Simulation summary

crystal; space group; theory; remark; relative change in magnetic moment per unit volumetric strain, (dM/M)/(dV/V); bulk modulus under hydrostatic loading [GPa]
tetragonal Pd-Pt-Cu compound Pd3Pt2Cu; P4/mmm, #123; DFT-r2SCAN; -; 4.08; 206
cubic Ti3PdO (titanium palladium oxide); Pm-3m, #221; DFT-r2SCAN; -; 3.99; 182
rhombohedral Sc2MgO (scandium magnesium oxide); R3m, #160; DFT-r2SCAN; -; -0.91; 80.1
trigonal NbCrGaC (niobium chromium gallium carbide); P-3m1, #164; DFT-r2SCAN; -; 1.19; 156
tetragonal Ti5B2Te; I4/mcm, #140; DFT-r2SCAN; -; -0.89; 144
Mn2Fe5Al; I4/mmm; DFT-r2SCAN; -; 0.65; 143
VFe2Pd6; Fmmm; DFT-r2SCAN; -; 0.56; 170
tetragonal Fe-Pt compound FePt2; I4/mmm, #139; DFT-r2SCAN; -; 0.36; 233
monoclinic Fe-Co-Ga compound FeCo4Ga; C2/m, #12; DFT-r2SCAN; -; 0.53; 179
monoclinic VCr3As4 (vanadium chromium arsenide); P2/m, #10; DFT-r2SCAN; -; 0.85; 105
tetragonal Sc2FeRuRh4B2; P4/mbm, #127; DFT-r2SCAN; -; 0.40; 216
trigonal Sr3NiRh2O9 (strontium nickel rhodium oxide); P-3m1, #164; r2SCAN+U; -; 0.03; 160
monoclinic V2P5O16; P2/c, #13; r2SCAN+U; -; 0.14; 43.3
hexagonal Dy-Mn-Sn compound DyMn6Sn6; P6/mmm, #191; DFT-r2SCAN; 4f moments left out; 0.89; 63.1
hexagonal TmCo3B2 (thulium cobalt boride); P6/mmm, #191; DFT-r2SCAN; 4f moments left out; 3.17; 217
trigonal Eu2O2(CN2); P-3m1, #164; DFT-r2SCAN; -; 0.19; 108
monoclinic Fe5Co4Ge (iron cobalt germanide); C2/m, #12; DFT-r2SCAN; -; 0.52; 188
tetragonal La5Si3N; I4/mcm, #140; DFT-r2SCAN; -; 1.23; 55.1
tetragonal Sc-Fe-In compound Sc2FeIn; P4/mmm, #123; DFT-r2SCAN; -; 1.31; 77.3
monoclinic Ni-Rh-Ir compound NiRh2Ir8; C2/m, #12; DFT-r2SCAN; -; 18.3; 340
orthorhombic YCo2RhB2 (yttrium cobalt rhodium boride); Cmmm, #65; DFT-r2SCAN; -; 2.85; 209
monoclinic Sr-In-Ga compound Sr8In2Ga; C2/m, #12; DFT-r2SCAN; -; 1.75; 19.4
η-W6Fe6C; -; DFT-r2SCAN; -; 1.28; 263
Cu3Ni2RhO6; C2/m; r2SCAN+U; -; 0.78; 138
triclinic MnCrTi3(PO4)6; P1, #1; r2SCAN+U; -; 0.37; 111
tetragonal Nb-Co-Al compound Nb2Co2Al; P4/mbm, #127; DFT-r2SCAN; -; 3.77; 177
tetragonal Ti2Mn2Ir2GaSi; P-4m2, #115; DFT-r2SCAN; -; 2.56; 225
trigonal Nb-V-Mo compound Nb4V2Mo3; P-3m1, #164; DFT-r2SCAN; -; 7.16; 190
monoclinic Sc-Hf-Zr compound Sc8HfZr2; C2/m, #12; DFT-r2SCAN; -; 5.27; 59.5
monoclinic LiTi2O4 (lithium titanium oxide); C2/m, #12; r2SCAN+U; -; 1.72; 151
monoclinic SrTa4S8 (strontium tantalum sulfide); C2/m, #12; DFT-r2SCAN; -; 0.61; 47.6
Nb2Fe; I4/mcm; DFT-r2SCAN; -; 2.21; 177